| crystal | symmetry | method | result |
|---|---|---|---|
| Mg2TeSe | Cm | r²SCAN+rVV10 | elastic tensor component C$_{11}$ 72.0 GPa; elastic tensor component C$_{12}$ 27.6 GPa; elastic tensor component C$_{13}$ 32.5 GPa; elastic tensor component C$_{22}$ 69.6 GPa; elastic tensor component C$_{23}$ 36.2 GPa; elastic tensor component C$_{33}$ 63.0 GPa |
| CuGa2AsSe2 | Cmc21 | r²SCAN | elastic tensor component C$_{11}$ 112 GPa; elastic tensor component C$_{12}$ 45.9 GPa; elastic tensor component C$_{13}$ 32.0 GPa; elastic tensor component C$_{22}$ 111 GPa; elastic tensor component C$_{23}$ 32.6 GPa; elastic tensor component C$_{33}$ 131 GPa |
| Sc$_{6}$Ge$_{2}$Te$_{3}$S | No. 12 | r²SCAN | elastic tensor component C$_{11}$ 165 GPa; elastic tensor component C$_{12}$ 29.4 GPa; elastic tensor component C$_{13}$ 34.8 GPa; elastic tensor component C$_{22}$ 139 GPa; elastic tensor component C$_{23}$ 59.0 GPa; elastic tensor component C$_{33}$ 134 GPa |
| Ruddlesden–Popper Ba$_{3}$Sn$_{2}$O$_{7}$ | - | r²SCAN | elastic tensor component C$_{11}$ 231 GPa; elastic tensor component C$_{12}$ 68.9 GPa; elastic tensor component C$_{13}$ 76.8 GPa; elastic tensor component C$_{33}$ 221 GPa; elastic tensor component C$_{44}$ 56.0 GPa; elastic tensor component C$_{66}$ 81.9 GPa |
| LaCuO3 | Pbcm | r²SCAN | elastic tensor component C$_{11}$ 160 GPa; elastic tensor component C$_{12}$ 88.1 GPa; elastic tensor component C$_{13}$ 92.4 GPa; elastic tensor component C$_{22}$ 202 GPa; elastic tensor component C$_{23}$ 79.9 GPa; elastic tensor component C$_{33}$ 295 GPa |
| MnTi$_{3}$V$_{2}$(PO$_{4}$)$_{6}$ | No. 146 | r²SCAN+U and HSE06 | elastic tensor component C$_{15}$ -1.8 GPa |
| Ba$_{3}$Mg$_{2}$Bi$_{4}$ | No. 12 | r²SCAN+rVV10 | elastic tensor component C$_{46}$ 4.1 GPa |
| MgPtSe$_{2}$ | No. 71 | r²SCAN+rVV10 | elastic tensor component C$_{44}$ 11.5 GPa; elastic tensor component C$_{55}$ 25.0 GPa; elastic tensor component C$_{66}$ 20.8 GPa |
| LiScP$_{2}$O$_{7}$ | No. 4 | r²SCAN | elastic tensor component C$_{44}$ 55.6 GPa; elastic tensor component C$_{55}$ 36.8 GPa; elastic tensor component C$_{66}$ 62.5 GPa; elastic tensor component C$_{15}$ -26.6 GPa; elastic tensor component C$_{25}$ -25.2 GPa; elastic tensor component C$_{35}$ -23.1 GPa |
| As$_{2}$Se$_{3}$ | No. 11 | r²SCAN+rVV10 | elastic tensor component C$_{44}$ 12.4 GPa; elastic tensor component C$_{55}$ 15.7 GPa; elastic tensor component C$_{66}$ 28.0 GPa; elastic tensor component C$_{15}$ 8.5 GPa; elastic tensor component C$_{25}$ -7.6 GPa; elastic tensor component C$_{35}$ 0.7 GPa |
| ordered Hg$_{0.5}$Zn$_{0.5}$Te | No. 31 | r²SCAN+rVV10 | elastic tensor component C$_{11}$ 74.3 GPa; elastic tensor component C$_{12}$ 24.7 GPa; elastic tensor component C$_{13}$ 39.4 GPa; elastic tensor component C$_{22}$ 78.9 GPa; elastic tensor component C$_{23}$ 40.0 GPa; elastic tensor component C$_{33}$ 62.1 GPa |
| Ba$_{2}$CaSb$_{2}$ | No. 72 | r²SCAN+rVV10 | elastic tensor component C$_{11}$ 35.9 GPa; elastic tensor component C$_{12}$ 29.6 GPa; elastic tensor component C$_{13}$ 19.6 GPa; elastic tensor component C$_{22}$ 59.6 GPa; elastic tensor component C$_{23}$ 13.1 GPa; elastic tensor component C$_{33}$ 53.1 GPa |
| MgV$_{4}$O$_{10}$ | No. 2 | r²SCAN+U | elastic tensor component C$_{24}$ -1.9 GPa; elastic tensor component C$_{25}$ 5.1 GPa; elastic tensor component C$_{26}$ -20.5 GPa; elastic tensor component C$_{34}$ -3.4 GPa; elastic tensor component C$_{35}$ -25.7 GPa; elastic tensor component C$_{36}$ -13.8 GPa |
| YPd$_{2}$In$_{5}$ | No. 71 | r²SCAN | elastic tensor component C$_{11}$ 116 GPa; elastic tensor component C$_{12}$ 64.9 GPa; elastic tensor component C$_{13}$ 56.3 GPa; elastic tensor component C$_{22}$ 134 GPa; elastic tensor component C$_{23}$ 74.9 GPa; elastic tensor component C$_{33}$ 126 GPa |
| AlOF | No. 14 | r²SCAN | elastic tensor component C$_{11}$ 231 GPa; elastic tensor component C$_{12}$ 81.3 GPa; elastic tensor component C$_{13}$ 123 GPa; elastic tensor component C$_{22}$ 180 GPa; elastic tensor component C$_{23}$ 100 GPa; elastic tensor component C$_{33}$ 240 GPa |
| BaIrSn | No. 12 | r²SCAN | elastic tensor component C$_{44}$ 22.5 GPa; elastic tensor component C$_{55}$ 18.4 GPa; elastic tensor component C$_{66}$ 40.3 GPa; elastic tensor component C$_{15}$ 8.4 GPa; elastic tensor component C$_{25}$ 15.4 GPa; elastic tensor component C$_{35}$ -7.1 GPa |
| K$_{2}$PdTe$_{2}$ | No. 71 | r²SCAN+rVV10 | elastic tensor component C$_{44}$ 13.5 GPa; elastic tensor component C$_{55}$ 2.7 GPa; elastic tensor component C$_{66}$ 18.1 GPa |
| ordered TiSb$_{0.5}$P$_{0.5}$ | No. 194 | r²SCAN | elastic tensor component C$_{11}$ 195 GPa; elastic tensor component C$_{12}$ 72.7 GPa; elastic tensor component C$_{13}$ 88.5 GPa; elastic tensor component C$_{33}$ 202 GPa; elastic tensor component C$_{44}$ 115 GPa |
| HfAg$_{2}$Zn | No. 225 | r²SCAN | elastic tensor component C$_{11}$ 133 GPa; elastic tensor component C$_{12}$ 125 GPa; elastic tensor component C$_{44}$ 64.1 GPa |
| YSc$_{2}$Au$_{4}$Zn | No. 166 | r²SCAN | elastic tensor component C$_{11}$ 165 GPa; elastic tensor component C$_{12}$ 76.8 GPa; elastic tensor component C$_{13}$ 67.9 GPa; elastic tensor component C$_{33}$ 112 GPa |
| AgZn$_{3}$InS$_{5}$ | No. 1 | r²SCAN | elastic tensor component C$_{24}$ 0.0 GPa; elastic tensor component C$_{25}$ 0.1 GPa; elastic tensor component C$_{26}$ 0.1 GPa; elastic tensor component C$_{34}$ -0.1 GPa; elastic tensor component C$_{35}$ -0.1 GPa; elastic tensor component C$_{36}$ 0.2 GPa |
| SrBiO$_{2}$(NO$_{3}$) | No. 8 | r²SCAN | elastic tensor component C$_{11}$ 116 GPa; elastic tensor component C$_{12}$ 26.5 GPa; elastic tensor component C$_{13}$ 23.0 GPa; elastic tensor component C$_{22}$ 62.0 GPa; elastic tensor component C$_{23}$ 33.7 GPa; elastic tensor component C$_{33}$ 99.5 GPa |
| La$_{3}$YCu$_{4}$ | No. 123 | r²SCAN | elastic tensor component C$_{11}$ 91.1 GPa; elastic tensor component C$_{12}$ 43.3 GPa; elastic tensor component C$_{13}$ 45.1 GPa; elastic tensor component C$_{33}$ 97.2 GPa; elastic tensor component C$_{44}$ 22.3 GPa; elastic tensor component C$_{66}$ 27.1 GPa |
| C$_{4}$H$_{8}$BNaO$_{4}$ | No. 15 | r²SCAN+rVV10 | elastic tensor component C$_{44}$ 7.5 GPa; elastic tensor component C$_{55}$ 11.3 GPa; elastic tensor component C$_{66}$ 10.2 GPa; elastic tensor component C$_{15}$ 0.7 GPa; elastic tensor component C$_{25}$ -6.5 GPa; elastic tensor component C$_{35}$ -8.0 GPa |